First-principles data

Ta4Ga2N in #55 / r2SCAN / 2p orbital population per N atom (occupied states) 4.0 / occupied N 2p band centre relative to EF -6.62 eV
Cs2FeF6 in #164, nonmagnetic calculation / AM05 / DOS near EF (about ±0.4 eV) 0.927 states/eV per atom